Fr2ZnTe2 [Ibam, no. 72] by PET-MAD-S 1.6 (machine-learned potential) -> conventional cell volume (20 atoms) 905.5 Å³
BN [P63mc] by r2SCAN -> conventional cell volume 117.6 Å³, number of formula units Z 10
Bi2TaNbO8 [Pm] by SevenNet-0 (machine-learned potential) -> conventional cell volume 177.0 Å³, number of formula units Z 1, volume per atom 14.75 Å³
LaYCu2Si2 [P-3m1, no. 164] by PBEsol -> conventional cell volume (Z = 1) 115.6 Å³, volume per atom 19.27 Å³
Mg2Ni4AsP3 [Amm2, no. 38] by r2SCAN -> conventional cell volume 273.8 Å³, number of formula units Z 2
Ti3N [R-3c] by vdW-DF2 -> conventional cell volume (hexagonal axes, 24 atoms) 347.7 Å³, volume per atom 14.49 Å³
MoPtMn2 [F-43m, no. 216] by MACE-MPA-0 (machine-learned potential) -> conventional cell volume (16 atoms) 236.3 Å³
In2Al2PAs3 [P-4m2, no. 115] by r2SCAN+D4 -> conventional cell volume (8 atoms) 197.1 Å³
TiGe [P63/mmc, no. 194] by r2SCAN -> conventional cell volume (Z = 2) 85.55 Å³
Ca2Ni4AlGa3 [C222, no. 21] by PBEsol -> conventional cell volume 323.7 Å³, number of formula units Z 2
MoAu2 [Cmcm, no. 63] by EAM (force field) -> conventional cell volume (12 atoms) 208.1 Å³
Ag2PdCoF6 [P-1] by PBEsol -> conventional cell volume 128.7 Å³, number of formula units Z 1, volume per atom 12.87 Å³
YPdTe2 [P-3m1, no. 164] by r2SCAN+rVV10 -> conventional cell volume (8 atoms) 227.9 Å³, volume per atom 28.49 Å³
CrGeAl2 [I4/mmm, no. 139] by PET-OMat-S (machine-learned potential) -> conventional cell volume (Z = 2) 117.4 Å³
Nd2MgCu2 [P4/mbm, no. 127] by r2SCAN -> conventional cell volume (Z = 2) 232.7 Å³
Sr7CaMn4Fe4O24 [R3m, no. 160] by r2SCAN -> conventional cell volume (hexagonal axes) 1327 Å³, number of formula units Z 3
In6GaSnO12 [R-3, no. 148] by r2SCAN -> conventional cell volume (hexagonal axes, Z = 3) 772.2 Å³, volume per atom 12.87 Å³
TaV2Al4 [I4/mmm, no. 139] by r2SCAN -> conventional cell volume 212.7 Å³, number of atoms in the cell 14
Pt5PdCu4 [P4/mmm, no. 123] by MACE-MPA-0 (machine-learned potential) -> conventional cell volume 141.5 Å³, number of atoms in the cell 10, volume per atom 14.15 Å³
B4P3Sb [P3m1, no. 156] by rMS-RPBEl -> conventional cell volume (Z = 1) 106.8 Å³
Cd4S2SeTe [Amm2, no. 38] by r2SCAN -> conventional cell volume 457.4 Å³, number of formula units Z 2
Sr2TaO3N [P42/m, no. 84] by r2SCANh -> conventional cell volume (Z = 4) 411.0 Å³
Ti2GaSn3 [Pm, no. 6] by MACE-MPA-0 (machine-learned potential) -> conventional cell volume (Z = 1) 117.4 Å³
VCo4Ni3Si4 [Pm] by PBE -> conventional cell volume 133.3 Å³, number of atoms in the cell 12